monoclinic NbO₈P₂Pb [C2/m]; DFT (r2SCAN); conventional cell volume (Z = 2): 333.4 Å³
cubic PdTe₂ [Pa3̄]; DFT (r2SCAN); conventional cell volume (12 atoms): 296.6 Å³; volume per atom: 24.72 Å³
NaNi2Se2 [I4/mmm]; DFT (r2SCAN); conventional cell volume: 184.1 Å³; number of formula units Z: 2
trigonal GaMg₆Pd₂ [P3̄m1]; DFT (r2SCAN); conventional cell volume: 162.3 Å³; number of atoms in the cell: 9
rhombohedral Cl₆GaY [R3̄]; DFT (r2SCAN); conventional cell volume (hexagonal axes, Z = 3): 586.0 Å³
rhombohedral As₄Co₃RhS₄ [R3]; DFT-PBEsol; conventional cell volume (hexagonal axes, Z = 3): 518.0 Å³; volume per atom: 14.39 Å³
Zr4Si5P3 [Pm]; DFT (LDA); conventional cell volume: 195.9 Å³; number of atoms in the cell: 12
monoclinic AlCrF₅ [C2/m]; r²SCAN+U+rVV10; conventional cell volume: 169.1 Å³; number of formula units Z: 2
orthorhombic ordered Hf₀.₅Ti₀.₅O₂ [Cmmm]; DFT-PBE; conventional cell volume (12 atoms): 140.1 Å³; volume per atom: 11.68 Å³
tetragonal AlRhTa₄ [I422]; HSE12s; conventional cell volume: 203.1 Å³; number of atoms in the cell: 12
zinc-blende GaN [F4̄3m]; DFT-PBEsol; conventional cell volume (Z = 4): 90.90 Å³; volume per atom: 11.36 Å³
GeGa2Te4 [R-3m]; r²SCAN+rVV10; conventional cell volume (hexagonal axes, 21 atoms): 569.6 Å³
Cd2Mg3Hg5S8TeSe [Pm]; DFT-PBEsol; conventional cell volume: 513.5 Å³; number of atoms in the cell: 20
orthorhombic ordered Al₁.₅In₀.₅SiO₅ [Pnn2]; DFT-PBEsol; conventional cell volume (32 atoms): 371.9 Å³; volume per atom: 11.62 Å³
monoclinic In₆SSe₅ [Cm]; SevenNet-l3i5+D3(BJ) (machine-learned potential); conventional cell volume (24 atoms): 701.7 Å³
Pd7Cd [Fm-3m]; DFT-PBEsol; conventional cell volume: 479.0 Å³; number of atoms in the cell: 32
monoclinic CdGeLi₂O₄ [C2/m]; PBE+D3(BJ); conventional cell volume (Z = 2): 166.1 Å³
trigonal C₂N₃Ta₂Ti₃ [P3m1]; DFT-PBEsol; conventional cell volume (10 atoms): 103.2 Å³
monoclinic C₃NbTa₂ [C2/m]; DFT-PBEsol; conventional cell volume: 263.6 Å³; number of atoms in the cell: 24; volume per atom: 10.98 Å³
rhombohedral (C₃H₉S)₂(B₁₂H₁₂) [R3̄]; r²SCAN+rVV10; conventional cell volume (hexagonal axes): 1736 Å³; number of atoms in the cell: 150
monoclinic Ag₂F₁₀MgZn₃ [Cm]; hybrid DFT (HSE06); conventional cell volume: 422.6 Å³; number of formula units Z: 2
W3MoO12 [P4]; SevenNet-l3i5 (machine-learned potential); conventional cell volume: 230.2 Å³; number of formula units Z: 1
trigonal Cu₃Ti₂V₂ [P3m1]; HISS; conventional cell volume: 95.11 Å³; number of formula units Z: 1; volume per atom: 13.59 Å³
hexagonal AgFe₆P₄ [P6̄m2]; DFT-PBE; conventional cell volume (Z = 1): 127.8 Å³
triclinic ordered CuIn₀.₅Al₀.₅S₁.₅Te₀.₅ [P1]; DFT-PBEsol; conventional cell volume: 171.0 Å³; number of atoms in the cell: 8; volume per atom: 21.37 Å³
LaNi2N4 [I41/a]; hybrid DFT (HSE06); conventional cell volume (28 atoms): 327.9 Å³
monoclinic BeS₄Zn₃ [Pm]; DFT (r2SCAN); conventional cell volume (8 atoms): 145.8 Å³; volume per atom: 18.23 Å³
orthorhombic AlCo₂O₄ [Imma]; r²SCAN+U; conventional cell volume: 265.4 Å³; number of formula units Z: 4; volume per atom: 9.480 Å³
tetragonal CoGa₃Ti₄ [P4/mmm]; DFT (r2SCAN); conventional cell volume: 118.2 Å³; number of formula units Z: 1; volume per atom: 14.78 Å³
ordered Hf₀.₅Zr₀.₅O₂ [I4₁/a]; DFT-PBE; conventional cell volume: 273.3 Å³; number of atoms in the cell: 24
orthorhombic La₂NiSb [Pnma]; DFT (r2SCAN); conventional cell volume: 449.4 Å³; number of atoms in the cell: 16
orthorhombic ordered Mg₀.₂₅Zn₀.₇₅S₀.₅Se₀.₅ [Cmm2]; DFT (r2SCAN); conventional cell volume (16 atoms): 350.6 Å³